When an Al-on-Zn substitution in tetragonal BeZnGe2As4 in I-4, no. 82 is calculated with r²SCAN with HSE06 band edges, the donor level (+1/0) above Ev is 1.28 eV and the donor ionization energy (+1/0) is 0.02 eV.